Simulation summary

Q: What does HSE06 with spin–orbit coupling give for chalcopyrite BeSiAs2?
A: The undoped conductivity σ along lattice vector a divided by scattering time τ at 900 K is 0.00067 ×10¹⁸ per Ω m s and the relaxation-time-normalized electrical conductivity of the undoped crystal parallel to the c axis at 900 K is 0.00067 ×10¹⁸ per Ω m s.

Task: estimate the r²SCAN with spin–orbit coupling result for Sn2AgYSe4 in P2/m (remark: The undoped crystal's own electrons and holes change the coefficient by 10 μV/K or more up to 10¹⁸ per cm³ at 600 K and up to 10¹⁹ at 900 K, and the second set's often at heavier doping and lower temperature too. Those values hang on the gap, and on giving electrons and holes the same relaxation time. r2SCAN usually makes a gap too narrow. HSE06 gives these bands a gap of 0.90 eV).
Answer: intrinsic conductivity per unit relaxation time (σ/τ) at T = 300 K 9.2e-06 ×10¹⁸ per Ω m s, intrinsic conductivity per unit relaxation time (σ/τ) at T = 600 K 0.021 ×10¹⁸ per Ω m s and intrinsic conductivity per unit relaxation time (σ/τ) at T = 900 K 0.35 ×10¹⁸ per Ω m s